Calculated properties

crystal & space group & functional & result \\
\hline
Hf6MnGe2 & P-62m & r2SCAN with spin–orbit coupling & magnetic anisotropy energy density -0.96 MJ/m³; E$_{MCA}$ -1.0 meV per magnetic atom; magnetic polarization J (spin only) 0.17 T \\
Fe1 Pt6 W1 & C2/m & r2SCAN with spin–orbit coupling & magnetic anisotropy energy density 2.02 MJ/m³; E$_{MCA}$ 1.5 meV per magnetic atom; magnetocrystalline anisotropy field μ₀H_A 12 T; magnetic hardness parameter √(K/(μ₀M_s²)) 3.88; BH_max limit 34 kJ/m³; magnetic polarization J (spin only) 0.41 T \\
Br8 Hg3 Mn1 & R-3m & r2SCAN with spin–orbit coupling & magnetic anisotropy energy density 0.0021 MJ/m³; E$_{MCA}$ 0.0046 meV per magnetic atom \\
Cr1 Ga1 Ru2 & Fm-3m & r2SCAN with spin–orbit coupling & magnetic anisotropy energy density 1.72 MJ/m³; E$_{MCA}$ 0.57 meV per magnetic atom \\